DFT results

compound, symmetry, theory, "unit cell volume (hexagonal axes, 24 atoms) [Å³]", volume per atom [Å³]
rhombohedral HgMg3Se2Te2, R3m, MACE-MPA-0 (machine-learned potential), 756.3, 31.51